{"compound": "RhTeCl", "space_group": "Pmmn", "method": "r2SCAN+D4", "exfoliation energy [meV/Å²]": 18.5}
{"compound": "CaTi2S4", "space_group": "P-1", "method": "r²SCAN", "density [g/cm³]": 3.08, "energy above competing phases [meV/atom]": 52, "cohesive energy [eV/atom]": 5.15, "states at Fermi level [per eV per atom]": 0.20}
{"compound": "CsPtBi", "space_group": "P213, no. 198", "method": "r²SCAN", "volume [Å³/atom]": 35.1}
{"compound": "rock-salt silver(I) chloride", "system": "-3% biaxial strain in the (110) plane", "method": "PBE0@PBE", "calculated band gap [eV]": 2.93, "experiment": "unstrained AgCl (rock-salt, Fm-3m): band gap 3.2 eV (300 K, indirect)"}